Calculated properties

| compound | symmetry | system | theory | remark | substitutional energy [eV] |
|---|---|---|---|---|---|
| monoclinic digallium trisulfide | Cc, no. 9 | Sb substituting for S (Sb(S)) (site 1 of 3), 1/24 substitution | r2SCAN+D4 | - | 2.6 |
| Cu2YMg2Ge2 | R-3m, no. 166 | In substituting for Ge (In(Ge)), 1/8 substitution | DFT-LDA | doubtful: it includes the strain energy of another functional's geometry | 0.9 |
| Nb4Ba5LiO15 | R-3m, no. 166 | S substituting for O (S(O)) (site 1 of 3), 1/15 substitution | DFT (PBEsol) | - | 3.6 |
| Sc4Ge2O | I4/mmm | In substituting for Ge, 1 in 10 | r2SCAN meta-GGA | - | 1.1 |
| SnAlO3 | P-31m, no. 162 | Ge substituting for Al (Ge(Al)), 1/6 substitution | HSE06 hybrid DFT | doubtful: it includes the strain energy of another functional's geometry | 5.0 |
| Ta2VO6 | P42/mnm | Ge substituting for O (site 1 of 2), 1 in 24 | r2SCAN meta-GGA | not the ground state | 9.4 |
| TaZr2HfSe8 | C2/m, no. 12 | Cl substituting for Se (Cl(Se)) (site 4 of 4), 1/16 substitution | MACE-MPA-0 (machine-learned potential) | doubtful: it includes the strain energy of another functional's geometry | -0.9 |
| La2FePdO6 | R-3 | Ni substituting for Pd, 1 in 4 | DFT (PBEsol) | not the ground state; doubtful | -1.3 |